First-principles data

When NbAs(101) on a SrGa2Te4(010) substrate is calculated with r2SCAN+rVV10 with HSE06 band edges (remark: this method failed a lab check: a barrier's change between two metals on one substrate), the electron injection barrier is -0.210 eV and the hole injection barrier is 1.06 eV.
When the (100) surface of Ta2Si [Pnma] (ending in half a plane of Si over Ta) is calculated with r2SCAN, the work function φ is 4.66 eV.
We ran r2SCAN on AgTh2(PO4)3 [Cc] and found that its number of 3p electrons per phosphorus atom in filled states is 1.0, its occupied P 3p band center relative to the valence band maximum is -5.51 eV, its number of 2p electrons per oxygen atom in filled states is 4.9 and its occupied O 2p band center relative to the valence band maximum is -3.21 eV.
When hole transport in TeS [P1] is calculated with HSE06 + SOC, the maximum power factor per unit relaxation time (PF/τ) at 300 K is 18 ×10¹⁰ W/(m K² s), the maximum power factor per unit relaxation time (PF/τ) at 600 K is 47 ×10¹⁰ W/(m K² s) and the maximum power factor per unit relaxation time (PF/τ) at 900 K is 69 ×10¹⁰ W/(m K² s).